Computed values

At the HSE06 hybrid DFT level, GeAs2Te4 (Pmn21) (remark: without spin-orbit coupling) shows a calculated electronic band gap of 0.13 eV.